HfMn4P2 in P42/mnm
functional: DFT (r2SCAN)
unit cell volume: 180.3 Å³
number of atoms in the cell: 14
volume per atom: 12.88 Å³

CoO6Pt3 in Cmmm
functional: hybrid DFT (HSE06)
unit cell volume (20 atoms): 220.6 Å³
volume per atom: 11.03 Å³

BrSbSr2 in I41/amd
functional: DFT-PBEsol
unit cell volume (16 atoms): 558.6 Å³

CsF6LiPd in P312
functional: mBEEF
unit cell volume (9 atoms): 157.4 Å³

Al2As3In4N3 in Pmm2
functional: PET-OMAD-S (machine-learned potential)
unit cell volume: 229.5 Å³
number of formula units Z: 1
volume per atom: 19.12 Å³

CdZnIn4O8 in R3m
functional: hybrid DFT (HSE06)
unit cell volume (hexagonal axes): 556.0 Å³
number of formula units Z: 3

half-Heusler TiPtSn in F-43m
functional: PET-OMAD-S (machine-learned potential)
unit cell volume: 232.9 Å³
number of formula units Z: 4

Sn6V6Y in P6/mmm
functional: DFT (r2SCAN)
unit cell volume (Z = 1): 239.9 Å³

Ba2BeN2 in I4/mmm
functional: AM05
unit cell volume (10 atoms): 199.8 Å³

Pt2Te3 in Pmmn
functional: optB86b-vdW
unit cell volume (Z = 2): 284.4 Å³

Zr2GeC MAX phase in P63/mmc
functional: r²SCAN+SOC
unit cell volume (8 atoms): 132.4 Å³
volume per atom: 16.56 Å³

FePtPdNi in Pmmm
functional: DFT-PBEsol
unit cell volume (4 atoms): 52.18 Å³
volume per atom: 13.04 Å³